First-principles data

[r²SCAN+D4] monoclinic Ge₅Te₆ (#12): cell volume V (22 atoms) = 594.0 Å³
[GGA-PBEsol] orthorhombic Cs₂TaNbO₆ (#38): cell volume V (20 atoms) = 305.1 Å³
[GGA-PBEsol] monoclinic Na₂N₂F (#12): cell volume V = 126.7 Å³, number of atoms in the cell = 10
[r²SCAN] tetragonal Ra₃Ba₂Zr₃O₁₁ (#99): cell volume V (Z = 1) = 320.7 Å³
[r²SCAN+U] orthorhombic BaY₂CoO₅ (#71): cell volume V = 249.1 Å³, number of atoms in the cell = 18
[r²SCAN+rVV10] orthorhombic Sr₂SnBi₂ (#71): cell volume V (Z = 2) = 341.7 Å³
[SevenNet-l3i5 (machine-learned potential)] monoclinic AlScTa₂O₈ (#3): cell volume V (Z = 1) = 133.9 Å³
[PW91] ScAg2 (I4/mmm): cell volume V (Z = 2) = 112.5 Å³